At the r2SCAN meta-GGA level, Co<sub>2</sub>ZnSn (space group I4/mmm, No. 139) shows a density of states within about 0.4 eV of the Fermi level of 0.641 states/eV per atom, a spin polarisation near the Fermi level of -18.82 % and a largest spin moment on one atom of 0.752 μB. According to r2SCAN meta-GGA, a Hg dopant on a Mg site in Mg<sub>2</sub>WPd<sub>9</sub> (space group P4/mmm, No. 123) (1 in 8) has a density of states within about 0.4 eV of the Fermi level of 0.610 states/eV per atom. According to mBEEF, neutral antisite Zr on the Nb sublattice in Zr<sub>3</sub>NbAl<sub>2</sub>C<sub>2</sub> (space group P3m1, No. 156) (32-atom cell) has a density of states within about 0.4 eV of the Fermi level of 0.358 states/eV per atom. According to HSE06 hybrid DFT, Fe<sub>2</sub>Pt<sub>3</sub>Ni (space group P4/mmm, No. 123) has a density of states within about 0.4 eV of the Fermi level of 0.430 states/eV per atom, a spin polarisation near the Fermi level of -50.51 % and a largest spin moment on one atom of 3.492 μB. At the r2SCAN meta-GGA level, PdNi7 (space group R-3m) shows a density of states within about 0.4 eV of the Fermi level of 1.194 states/eV per atom, a spin polarisation near the Fermi level of -74.58 % and a largest spin moment on one atom of 0.787 μB. At the DFT (PBEsol) level, La<sub>3</sub>Y<sub>3</sub>Bi<sub>3</sub>Te<sub>2</sub>Se (space group Cm, No. 8) (at 1 GPa) shows a density of states within about 0.4 eV of the Fermi level of 0.466 states/eV per atom. According to DFT (PBEsol), CoPt2 (space group Immm) (spins 90° spiral) has a density of states within about 0.4 eV of the Fermi level of 1.475 states/eV per atom and a largest spin moment on one atom of 1.773 μB. According to r2SCAN meta-GGA, a Cd dopant on a Cu site in Mg<sub>3</sub>Y<sub>3</sub>PdCuGa (space group P-6, No. 174) (16.7% Cd) has a density of states within about 0.4 eV of the Fermi level of 0.670 states/eV per atom. According to HSE12s, a Zn dopant on a Ga site (site 2 of 3) in Y<sub>2</sub>RuNi<sub>3</sub>Ga<sub>4</sub> (space group P-4m2, No. 115) (1 in 16) (remark: doubtful: the cell isn't fully relaxed) has a density of states within about 0.4 eV of the Fermi level of 0.413 states/eV per atom. At the DFT-LDA level, InGaSe<sub>2</sub> (space group Fd-3m, No. 227) shows a density of states within about 0.4 eV of the Fermi level of 0.323 states/eV per atom. At the r2SCAN meta-GGA level, FeCoSi (space group Pnma, No. 62) (at 7.5 GPa) shows a density of states within about 0.4 eV of the Fermi level of 0.646 states/eV per atom, a spin polarisation near the Fermi level of -43.18 % and a largest spin moment on one atom of 2.495 μB. According to WC, HgInGa<sub>4</sub>Se<sub>8</sub> (space group P-42m, No. 111) (-1% biaxial strain in the (001) plane) (remark: doubtful: the average over energy may be far from the value at the Fermi level itself, and can even change the other way) has a density of states within about 0.4 eV of the Fermi level of 0.230 states/eV per atom. According to SCAN+rVV10, a neutral B monovacancy in Y<sub>3</sub>Fe<sub>2</sub>B<sub>2</sub>N<sub>3</sub> (space group I4/mmm, No. 139) (50-atom cell) has a density of states within about 0.4 eV of the Fermi level of 0.238 states/eV per atom, a spin polarisation near the Fermi level of 2.05 %, a net spin moment of the cell of 17.14 μB and a largest spin moment on one atom of 2.212 μB. According to DFT-LDA, Ni7PtSn8 (space group P-3m1) has a density of states within about 0.4 eV of the Fermi level of 0.465 states/eV per atom. According to DFT (PBEsol), a neutral B interstitial in Ni7Al (space group Fm-3m) (32-atom cell) has a density of states within about 0.4 eV of the Fermi level of 1.249 states/eV per atom, a spin polarisation near the Fermi level of -28.93 % and a largest spin moment on one atom of 0.427 μB. At the r2SCAN meta-GGA level, a Bi dopant on a Mn site in Cu3Au-type MnPt<sub>3</sub> (1 in 8) (remark: doubtful) shows a density of states within about 0.4 eV of the Fermi level of 0.669 states/eV per atom. According to HISS, Be<sub>8</sub>HfNb<sub>3</sub> (space group Fmmm, No. 69) has a density of states within about 0.4 eV of the Fermi level of 0.281 states/eV per atom. According to AM05, a Mn dopant on a Cr site in hexagonal dichromium nitride (1 in 18) (remark: doubtful: the result may owe much to the strain of another method's geometry) has a density of states within about 0.4 eV of the Fermi level of 1.137 states/eV per atom, a spin polarisation near the Fermi level of 2.66 %, a net spin moment of the cell of 6.286 μB and a largest spin moment on one atom of 2.740 μB. According to r2SCAN meta-GGA, Sc4Zr3TiIn4 (space group C2/m) has a density of states within about 0.4 eV of the Fermi level of 0.652 states/eV per atom, a spin polarisation near the Fermi level of 17.27 %, a highest zone-centre vibration of the computed cell of 235.9 cm⁻¹ and a largest spin moment on one atom of 1.703 μB. According to DFT (PBEsol), HfZrNi<sub>8</sub>As<sub>4</sub> (space group Cmmm, No. 65) has a density of states within about 0.4 eV of the Fermi level of 0.711 states/eV per atom. At the HSE06 hybrid DFT level, LaZrPd6 (space group P4/mmm) shows a density of states within about 0.4 eV of the Fermi level of 0.156 states/eV per atom. At the DFT (PBEsol) level, WSi<sub>7</sub>GeC<sub>7</sub> (space group Cm, No. 8) (middle pair) shows a density of states within about 0.4 eV of the Fermi level of 0.217 states/eV per atom. According to r2SCAN+rVV10, Ni<sub>3</sub>AuInBi (space group P3m1, No. 156) has a density of states within about 0.4 eV of the Fermi level of 0.529 states/eV per atom. At the r2SCAN+SOC level, a neutral Ag monovacancy (site 1 of 3) in MgAg<sub>3</sub> (space group C2/m, No. 12) (32-atom cell) shows a density of states within about 0.4 eV of the Fermi level of 0.256 states/eV per atom.